DFT results

Ni$_{2}$AlSi$_{3}$ (space group P$\bar{3}$m1) was studied in r2SCAN, where its volume of the conventional unit cell equals 175.8 Å³ and its number of atoms in the cell equals 12.
LuNi$_{2}$B$_{2}$C (space group I4/mmm) was studied in PBEsol, where its conventional cell volume equals 123.0 Å³ and its number of formula units Z equals 2.
Within HSE06, Zr4Fe2As3 (space group Amm2) (remark: doubtful) is found to have a cell volume of 316.2 Å³ and a number of atoms in the cell of 18.
Within r2SCAN, CdS (space group P3m1) is found to have a conventional cell volume (40 atoms) of 1018 Å³ and a volume per atom of 25.46 Å³.
As$_{2}$Se$_{3}$ (space group C2/m) was studied in r2SCAN+rVV10, where its unit cell volume equals 482.3 Å³ and its number of atoms in the cell equals 20.
Within SevenNet-0 (machine-learned potential), Na2TaNbO6 (space group P4/mmm) is found to have a volume of the unit cell of 127.6 Å³ and a number of formula units Z of 1.
HfVMnSi2 (space group C2/m) was studied in PET-OMat-S (machine-learned potential), where its volume of the conventional unit cell (20 atoms) equals 290.6 Å³ and its volume per atom equals 14.53 Å³.
Within r2SCAN, NdBi$_{2}$O$_{4}$I (space group P4/mmm) is found to have a volume of the unit cell of 154.2 Å³, a number of atoms in the cell of 8 and a volume per atom of 19.27 Å³.
Au3Zn (space group P4/mmm) was studied in r2SCAN+SOC, where its conventional cell volume (4 atoms) equals 65.69 Å³.
Within PBEsol, TaV$_{4}$ (space group I4/m) is found to have a cell volume of 139.6 Å³ and a number of formula units Z of 2.
Within r2SCAN, α-Ga$_{2}$O$_{3}$ (space group R$\bar{3}$c) is found to have a cell volume (hexagonal axes) of 289.2 Å³, a number of atoms in the cell of 30 and a volume per atom of 9.640 Å³.
Within PBEsol, Ag$_{3}$NbS$_{3}$Te (space group R3m) is found to have a volume of the unit cell (hexagonal axes) of 645.2 Å³ and a number of formula units Z of 3.
Within r2SCAN+rVV10, Sb$_{2}$O$_{3}$ (space group Pnnm) is found to have a volume of the unit cell (Z = 4) of 347.6 Å³ and a volume per atom of 17.38 Å³.
CuAl$_{2}$Si$_{4}$O$_{12}$ (space group C2) was studied in r2SCAN+U+rVV10, where its unit cell volume equals 423.3 Å³ and its number of atoms in the cell equals 38.
Within r2SCAN, TlI-type AgCl (space group Cmcm) is found to have a cell volume V (8 atoms) of 163.3 Å³.
Within PET-MAD-S 1.6 (machine-learned potential), Ca3W2N6 (space group I4/mmm) is found to have a conventional cell volume of 295.5 Å³ and a number of atoms in the cell of 22.